{"formula": "TiNiPtAl", "sg": "F-43m", "xc": "PBEsol", "cell volume per atom [Å³/atom]": 14}
{"formula": "Pd3InGa2 intermetallic", "sg": "P6/mmm, hexagonal", "case": "(20-21) facet", "xc": "r²SCAN", "surface energy γ [J/m2]": 1.2}
{"formula": "Ba2Sr2P2O", "sg": "I4/mmm, tetragonal", "xc": "GAM", "cell volume per atom [Å³/atom]": 29}
{"formula": "strontium manganese zirconium oxide (Sr2MnZrO6)", "sg": "Fm-3m, cubic", "xc": "r2SCAN+U", "ΔH_f [eV atom⁻¹]": -3.1}
{"formula": "Eu3Rh2B2N3", "sg": "I4/mmm", "xc": "r²SCAN", "2p orbital population per B atom (occupied states)": 2.0, "occupied B 2p band center relative to the Fermi level [eV]": -4.45, "2p orbital population per N atom (occupied states)": 4.0, "occupied N 2p band center relative to the Fermi level [eV]": -2.84}
{"formula": "Hg2SnSiAs4", "sg": "I-4, tetragonal", "xc": "HSE06 with spin-orbit coupling", "computed E_g [eV]": 0.0}
{"formula": "Mg5AgIn intermetallic", "sg": "P4/mmm, tetragonal", "xc": "r²SCAN", "average Bader charge of Mg [e]": 1.12, "average Bader charge of Ag [e]": -2.86, "average Bader charge of In [e]": -2.76}
{"formula": "Ti2NbNi intermetallic", "sg": "P4/mmm, tetragonal", "xc": "r²SCAN", "real relative permittivity (n² − k²) at 633 nm": -6.4, "imaginary part of the dielectric function at 633 nm": 20}
{"formula": "LaOCl on HfNCl", "xc": "HSE06 with r2SCAN's spin-orbit shift", "computed energy gap of HfNCl [eV]": 3.37, "computed energy gap of LaOCl [eV]": 5.90}
{"formula": "neptunium technetium iridium phosphide (Np2TcIr3P4)", "sg": "P-4m2, tetragonal", "xc": "r²SCAN", "Np 6d contribution to N(E_F) in states per eV per Np atom": 0.36, "Np 5f contribution to N(E_F) in states per eV per Np atom": 0.43, "Tc 4d contribution to N(E_F) in states per eV per Tc atom": 0.58, "Ir 5d contribution to N(E_F) in states per eV per Ir atom": 0.19, "P 3p contribution to N(E_F) in states per eV per P atom": 0.13}
{"formula": "copper nickel selenide (CuNi2Se4)", "sg": "Cmmm, orthorhombic", "xc": "r²SCAN", "ΔH_f [eV atom⁻¹]": -0.3}
{"formula": "vanadium ruthenium silicide (V2RuSi)", "sg": "Ama2, orthorhombic", "xc": "r²SCAN", "ΔH_f [eV atom⁻¹]": -0.6}
{"formula": "aluminum bismuth antimonide (Al2BiSb)", "sg": "I-42d, tetragonal", "xc": "r2SCAN+SOC", "remark": "The undoped crystal's own electrons and holes change the coefficient by 10 μV/K or more up to 10¹⁸ per cm³ at 900 K, and the second set's often at heavier doping and lower temperature too. Those values hang on the gap, and on giving electrons and holes the same relaxation time. r2SCAN usually makes a gap too narrow. HSE06 gives these bands a gap of 0.86 eV", "intrinsic electrical conductivity divided by the relaxation time at 600 K [×10¹⁸ per Ω m s]": 0.0028, "intrinsic electrical conductivity divided by the relaxation time at 900 K [×10¹⁸ per Ω m s]": 0.072}
{"formula": "Ta2VMo6", "sg": "C2/m", "xc": "r²SCAN", "C46 [GPa]": 28.0}
{"formula": "calcium zinc aluminum oxide (Ca15ZnAl24O52)", "sg": "R3m, rhombohedral", "xc": "HSE06", "computed E_g [eV]": 5.5}
{"formula": "Sn3Ge7C6", "sg": "R3m, rhombohedral", "xc": "MACE-MPA-0 (machine-learned potential)", "ΔH_f [eV atom⁻¹]": 0.6}
{"formula": "radium bismuth tantalum oxide (Ra2BiTaO6)", "sg": "R-3, rhombohedral", "xc": "r²SCAN", "electron band mass [m₀]": 0.77}
{"formula": "Sn–Si–Zn–O glass (22.5 at.% Sn, 9.2 at.% Si, 2.4 at.% Zn and 65.9 at.% O)", "xc": "r2SCAN+rVV10", "remark": "a learned potential made the glass; this method failed its lab check; its conductivities tend to be low", "harmonic (Allen-Feldman) thermal conductivity at 100 K [W/mK]": 0.369, "harmonic (Allen-Feldman) thermal conductivity at 150 K [W/mK]": 0.483, "harmonic (Allen-Feldman) thermal conductivity at 200 K [W/mK]": 0.558, "harmonic (Allen-Feldman) thermal conductivity at 250 K [W/mK]": 0.610, "harmonic (Allen-Feldman) thermal conductivity at 400 K [W/mK]": 0.694, "harmonic (Allen-Feldman) thermal conductivity at 500 K [W/mK]": 0.720}
{"formula": "BiSnSbO6", "sg": "P-31c, trigonal", "case": "H interstitial (H_i)", "xc": "r2SCAN with HSE06 band edges", "unpaired-electron count n_unp at a net charge of +1": 0.00, "unpaired-electron count n_unp at a net charge of 0": 1, "unpaired-electron count n_unp at a net charge of -1": 0.00}
{"formula": "tantalum vanadium oxide (TaVO5)", "sg": "P4/n, tetragonal", "case": "at 600 K", "xc": "r²SCAN", "Λ_median of heat-carrying phonons [nm]": 6.9, "median velocity of the phonons responsible for heat conduction [km/s]": 2.7, "median lifetime of heat-carrying phonons [ps]": 2.9}
{"formula": "zirconium tantalum germanide (Zr2TaGe2)", "sg": "P4/mbm, tetragonal", "case": "(100) facet, 10.4 Å film", "xc": "r²SCAN", "computed E_g [eV]": 0.0}
{"formula": "La2Au2As3", "sg": "C2/m", "xc": "r²SCAN", "Drude plasma frequency [eV]": 0.50, "rms electron group velocity at E_F [×10⁵ m/s]": 3.14, "ρ_0λ product [×10⁻¹⁶ Ω m²]": 686, "plasma frequency along the direction where it is lowest [eV]": 0.21, "Drude plasma energy (maximum over directions) [eV]": 0.68, "product of resistivity and electron mean free path along the most favourable axis [×10⁻¹⁶ Ω m²]": 369}
{"formula": "hcp platinum", "xc": "r²SCAN", "DOS at the Fermi level [per eV per atom]": 1.56}
{"formula": "rubidium potassium sodium chloride (RbK3Na2Cl6)", "sg": "C2/m, monoclinic", "xc": "r2SCAN+rVV10 shifted to the HSE06 gap", "refractive index in the long-wavelength limit": 1.56, "high-frequency dielectric constant ε_∞": 2.44, "refractive index at a wavelength of 589 nm": 1.58, "birefringence in the long-wavelength limit": 0.001, "optical anisotropy Δn (589 nm)": 0.001, "ν_d": 50}